Sr3FeWMoO9 (P4mm), wavelength: 555, thickness: 200; r²SCAN; reflectance contrast between polarisations at 555 nm: 15 points